Simulation summary

PBE run on PdPtZn (space group Pnma) finished: calculated density = 13.67 g/cc, ΔE vs. competing phases = 5 meV/atom, atomization energy per atom = 3.87 eV atom⁻¹, density of states at the Fermi level = 0.50 per eV per atom